Computed values

At the PBEsol+DMFT level, MnCo2Sn in #225 ((111) plane strained biaxially by +1%) shows a max. long-lived d moment (PM state) of 3.539 Bohr magnetons and an instantaneous d-shell moment (maximum over sites) of 3.691 Bohr magnetons.